compound & symmetry & system & functional & remark & result & measured \\
\hline
a-Ni0.6Al0.28Si0.12 & - & - & r2SCAN & a learned potential made the glass & gravimetric density 6.606 g/cm³; average coordination number 12.087; avg. bond length 2.532 Å; formation energy -0.452 eV per atom & - \\
Sn2VO3(BO3) & P21 & - & r²SCAN+rVV10 & - & volumetric mass density 4.11 g/cm³; energy above the lowest-energy combination of other phases 150 meV per atom; crystal binding energy relative to isolated atoms 5.60 eV per atom & - \\
Ti2PN & P4/nmm & - & r²SCAN+rVV10 & - & volumetric mass density 4.38 g/cm³; energy above the lowest-energy combination of other phases 333 meV per atom; crystal binding energy relative to isolated atoms 5.89 eV per atom; DOS(EF) 0.43 per eV per atom & - \\
TiAu4Al & Cmmm & - & r2SCAN & - & volumetric mass density 14.42 g/cm³; mean distance to the closest neighbouring atom 2.773 Å; cell length a 4.810 Å; unit-cell parameter b 8.584 Å; c 4.811 Å; average Au-site bond length (14 nearest neighbors) 2.983 Å & - \\
Nb3Te4 & P63/m & - & r²SCAN+rVV10 & - & volumetric mass density 7.20 g/cm³; energy above the lowest-energy combination of other phases -33 meV per atom; crystal binding energy relative to isolated atoms 4.89 eV per atom; DOS(EF) 0.48 per eV per atom & - \\
ScPtSi & Pnma & - & r2SCAN & - & volumetric mass density 8.96 g/cm³; energy above the lowest-energy combination of other phases -56 meV per atom; crystal binding energy relative to isolated atoms 6.06 eV per atom; DOS(EF) 0.37 per eV per atom & - \\
AgInSiTe4 & I-4 & - & r2SCAN & - & volumetric mass density 5.557 g/cm³; mean distance to the closest neighbouring atom 2.618 Å; cell length a 6.182 Å; c 11.90 Å; average distance from the Te site to the atoms in its nearest-neighbour shell 2.536 Å & - \\
Fe2CoSn & F-43m & - & r2SCAN & - & volumetric mass density 9.03 g/cm³; energy above the lowest-energy combination of other phases 194 meV per atom; crystal binding energy relative to isolated atoms 4.26 eV per atom; DOS(EF) 0.91 per eV per atom & - \\
KPtAu3C6N6 & P312 & - & r2SCAN & - & volumetric mass density 5.241 g/cm³; mean distance to the closest neighbouring atom 1.468 Å; cell length a 6.712 Å; average Pt-site bond length (6 nearest neighbors) 2.168 Å & - \\
Ga2RuO7 & P-1 & - & r²SCAN+rVV10 & - & volumetric mass density 4.74 g/cm³; energy above the lowest-energy combination of other phases 75 meV per atom; crystal binding energy relative to isolated atoms 4.66 eV per atom & - \\
BiRuF7 & Pnnm & spin-restricted & r²SCAN+rVV10 & - & volumetric mass density 6.32 g/cm³; crystal binding energy relative to isolated atoms 3.90 eV per atom; DOS(EF) 0.616 per eV per atom & - \\
CuTiO2(TeO3) & P21/c & - & r²SCAN+rVV10 & - & volumetric mass density 5.32 g/cm³; energy above the lowest-energy combination of other phases 49 meV per atom; crystal binding energy relative to isolated atoms 5.07 eV per atom & - \\
GaAl3N4 & P-43m & - & r2SCAN & - & volumetric mass density 4.03 g/cm³; energy above the lowest-energy combination of other phases 20 meV per atom; crystal binding energy relative to isolated atoms 5.46 eV per atom & - \\
Pt2Fe5Pd3 & P2/m & - & PBEsol & - & volumetric mass density 12.37 g/cm³; mean distance to the closest neighbouring atom 2.641 Å; cell length a 4.582 Å; unit-cell parameter b 2.669 Å; c 10.94 Å; β (conventional cell) 97.19 degrees & - \\
melt-quenched amorphous Se0.54Ga0.26Ge0.2 & - & - & r²SCAN+rVV10 & a learned potential made the glass & specific mass 4.80 g/cm³ & - \\
Ba6GaN & R-3 & - & r2SCAN & - & volumetric mass density 4.11 g/cm³ & - \\
Au2RhIn & P4/mmm & - & r2SCAN & - & volumetric mass density 14.92 g/cm³; energy above the lowest-energy combination of other phases 17 meV per atom; crystal binding energy relative to isolated atoms 3.91 eV per atom; DOS(EF) 0.23 per eV per atom & - \\
a-Co0.55B0.24Zr0.13Fe0.08 & - & - & r2SCAN & a learned potential made the glass & gravimetric density 7.776 g/cm³; formation energy -0.128 eV per atom & - \\
MgNi3B2 & P6222 & - & r2SCAN & - & volumetric mass density 6.26 g/cm³; energy above the lowest-energy combination of other phases -118 meV per atom; crystal binding energy relative to isolated atoms 5.07 eV per atom; DOS(EF) 0.21 per eV per atom & - \\
melt-quenched amorphous Zn0.6W0.2Ge0.11In0.09O1.56 & - & - & r²SCAN+rVV10 & a learned potential made the glass & gravimetric density 6.062 g/cm³; Young modulus 72.7 GPa; average cation coordination 4.66; avg. bond length 1.958 Å; formation energy -1.84 eV per atom & - \\
LiTaCoIn & F-43m & - & r2SCAN & - & volumetric mass density 10.54 g/cm³; crystal binding energy relative to isolated atoms 4.24 eV per atom & - \\
Ba6Y2Ga4O15 & P2/c & - & r2SCAN & - & volumetric mass density 5.75 g/cm³; energy above the lowest-energy combination of other phases -14 meV per atom; crystal binding energy relative to isolated atoms 5.64 eV per atom & - \\
Ca(N3)2 & Fddd & - & r2SCAN & - & volumetric mass density 2.24 g/cm³; energy above the lowest-energy combination of other phases 86 meV per atom; crystal binding energy relative to isolated atoms 4.60 eV per atom & density = 2.2 g/cm³ \\
Th8C4O & P3m1 & - & r2SCAN & - & volumetric mass density 10.31 g/cm³; crystal binding energy relative to isolated atoms 6.92 eV per atom; DOS(EF) 0.568 per eV per atom & - \\
CaYGa4 & P6/mmm & - & r2SCAN & - & volumetric mass density 5.16 g/cm³; energy above the lowest-energy combination of other phases 8 meV per atom; crystal binding energy relative to isolated atoms 3.61 eV per atom; DOS(EF) 0.24 per eV per atom & - \\
amorphous Co49Ni35B16 & - & - & r2SCAN & a learned potential made the glass; some cells are partly ordered & specific mass 8.48 g/cm³ & - \\
Cs2ZnTiTe4 & I-42m & - & HSE06 & - & volumetric mass density 4.842 g/cm³; mean distance to the closest neighbouring atom 2.867 Å; cell length a 9.298 Å; c 7.056 Å; average Ti-site bond length (4 nearest neighbors) 2.631 Å & - \\
LaEuI4 & C2/c & - & r²SCAN+rVV10 & - & volumetric mass density 5.79 g/cm³ & - \\
K5InSe4 & P21/m & - & r²SCAN+rVV10 & - & volumetric mass density 3.14 g/cm³; energy above the lowest-energy combination of other phases 28 meV per atom; crystal binding energy relative to isolated atoms 3.06 eV per atom & - \\
Y12MgCo6 & Im-3 & - & r2SCAN & - & volumetric mass density 5.09 g/cm³ & - \\
Pt2Al & Pmma & - & r2SCAN & - & volumetric mass density 15.80 g/cm³; energy above the lowest-energy combination of other phases -14 meV per atom; crystal binding energy relative to isolated atoms 5.89 eV per atom; DOS(EF) 0.17 per eV per atom & - \\
NiRh2Pd & P4/mmm & - & r2SCAN & - & volumetric mass density 11.4 g/cm³ & - \\